compound & symmetry & functional & remark & result \\
\hline
Y$_{2}$In$_{2}$Se$_{5}$S & Cm, monoclinic & HSE06+D3(BJ) & - & unit-cell volume (20 atoms) 537.8 Å³; volume per atom 26.89 Å³ \\
AlSn$_{2}$N & P6$_{3}$/mmc, hexagonal & WC & - & unit-cell volume 149.8 Å³; number of atoms in the cell 8 \\
LiNbO$_{3}$ & P4mm, tetragonal & PBEsol & doubtful: the cells may differ in a second way, such as a distortion that only some of them made, so their differences needn't come from the stated change & unit-cell volume (Z = 1) 62.08 Å³; volume per atom 12.42 Å³ \\
Ga$_{4}$P$_{3}$As & Pmm2, orthorhombic & HSE06 & - & unit-cell volume 167.4 Å³; number of formula units Z 1 \\
BN & P$\bar{6}$m2, hexagonal & GFN1-xTB (tight binding) & - & unit-cell volume 37.04 Å³; number of formula units Z 2; volume per atom 9.259 Å³ \\
Ga$_{4}$PAsSb$_{2}$ & Cm, monoclinic & optB88-vdW & - & unit-cell volume 421.3 Å³; number of formula units Z 2; volume per atom 26.33 Å³ \\
HfSiO$_{4}$ & Pmmm, orthorhombic & MACE-MPA-0+D3(BJ) (machine-learned potential) & - & unit-cell volume (Z = 2) 124.2 Å³ \\
Fr$_{2}$AgCl$_{6}$ & Fm$\bar{3}$m, cubic & PET-MAD-S 1.6 (machine-learned potential) & - & unit-cell volume (Z = 4) 1085 Å³ \\